First-principles data

When orthorhombic OsNa2F7 (Pnna) is calculated with r²SCAN, the enthalpy of formation is -2.38 eV/atom.

We ran r²SCAN+U on triclinic SnFeMn2O6 (P1) and found that its enthalpy of formation is -1.88 eV/atom.

We ran rev-vdW-DF2 on orthorhombic InSbSe (Pnma) and found that its enthalpy of formation is -0.30 eV/atom.

We ran RPA@r²SCAN on cubic InCuAgSc (F-43m) and found that its enthalpy of formation is -0.31 eV/atom.

When orthorhombic Cu2LiPS4 (Pmn2_1) is calculated with r²SCAN, the enthalpy of formation is -0.61 eV/atom.

When Rh2Pt7 (P-31m) is calculated with r²SCAN+rVV10, the enthalpy of formation is -0.01 eV/atom.

When Pd7GeSb2 (I4/mmm) is calculated with r²SCAN, the enthalpy of formation is -0.38 eV/atom.

When Sr4ZrTi3O12 (Pmmm) is calculated with r²SCAN, the enthalpy of formation is -3.46 eV/atom.

We ran vdW-DF-cx on T′-neodymium copper oxide (I4/mmm) and found that its enthalpy of formation is -2.70 eV/atom.

When tetragonal Zn3Au2Nb (P4/mmm) is calculated with r²SCAN, the enthalpy of formation is -0.17 eV/atom.

When BiSbAs2 (R3m) is calculated with r²SCAN+rVV10, the enthalpy of formation is -0.02 eV/atom.

We ran r²SCAN on monoclinic CuNdS2 (P2_1/c) and found that its enthalpy of formation is -1.61 eV/atom.